compound & space group & theory & result \\
\hline
Ca3RhGa3Ge2 & P-62m, hexagonal & r2SCAN meta-GGA & lightness in the CIE L*a*b* color space 78; color coordinate a* -6; b* 4; CIELAB chroma C* 7 \\
Te2O5(001) [P21] on top of BP(110) [F-43m] & - & r2SCAN+rVV10 & ideal work of separation (W_sep) 1.36 J/m²; minimum interfacial distance 1.45 Å \\
Ra2CeOsO6 & Fm-3m, cubic & r2SCAN meta-GGA & average Bader charge of Ra 1.61 e; average Bader charge of Ce 2.20 e; average Bader charge of Os 2.10 e; average Bader charge of O -1.25 e \\
Mg4NiPd2 & R-3m & r2SCAN meta-GGA & atomic volume 17.1 Å^3/atom \\